compound  symmetry  theory  result
cubic Cs4CaMn3Cl12  Im-3m, #229  r²SCAN+U+rVV10  Mn–Cl nearest-neighbor distance 2.49 angstrom; Ca–Cl nearest-neighbor distance 2.67 angstrom; Cs–Cl nearest-neighbor distance 3.65 angstrom
rhombohedral PbMg(BO3)2  R-3, #148  r²SCAN  B–O nearest-neighbor distance 1.38 angstrom; Mg–O nearest-neighbor distance 2.10 angstrom; Pb–O nearest-neighbor distance 2.19 angstrom
C7H13InO2  P-1  r²SCAN+rVV10  H–C nearest-neighbor distance 1.08 angstrom; C–O nearest-neighbor distance 1.26 angstrom; In–C nearest-neighbor distance 2.14 angstrom
Na2PtBr6  R-3  r²SCAN+rVV10  Pt–Br nearest-neighbor distance 2.49 angstrom; Na–Br nearest-neighbor distance 2.93 angstrom
rhombohedral La8Ge3Se4S  R-3m, #166  r²SCAN+rVV10  La–Ge nearest-neighbor distance 3.02 angstrom; La–S nearest-neighbor distance 3.04 angstrom; La–Se nearest-neighbor distance 3.11 angstrom
orthorhombic NiScInTe3  Cmcm, #63  r²SCAN+rVV10  Ni–Te nearest-neighbor distance 2.52 angstrom; Sc–Te nearest-neighbor distance 2.90 angstrom; In–Te nearest-neighbor distance 3.19 angstrom
trigonal Ba3PuTi2O9  P-3m1, #164  r²SCAN  Ti–O nearest-neighbor distance 1.96 angstrom; Pu–O nearest-neighbor distance 2.20 angstrom; Ba–O nearest-neighbor distance 2.84 angstrom
hexagonal BaAg6Sn4  P-6m2, #187  r²SCAN  Ag–Sn nearest-neighbor distance 2.81 angstrom; Ba–Sn nearest-neighbor distance 3.59 angstrom
Na3MnF7  Cm  r²SCAN+U  Mn–F nearest-neighbor distance 1.81 angstrom; Na–F nearest-neighbor distance 2.08 angstrom
monoclinic C5HBrClN3S  P2_1/c, #14  r²SCAN+rVV10  C–H nearest-neighbor distance 1.08 angstrom; C–N nearest-neighbor distance 1.30 angstrom; C–C nearest-neighbor distance 1.37 angstrom; N–S nearest-neighbor distance 1.61 angstrom; C–Cl nearest-neighbor distance 1.73 angstrom; C–Br nearest-neighbor distance 1.88 angstrom
tetragonal MgZrAs  P4/nmm, #129  r²SCAN  Zr–As nearest-neighbor distance 2.72 angstrom; Mg–Mg nearest-neighbor distance 2.75 angstrom
monoclinic CrNi2Pd6  C2/m, #12  r²SCAN  Cr–Pd nearest-neighbor distance 2.58 angstrom; Ni–Pd nearest-neighbor distance 2.63 angstrom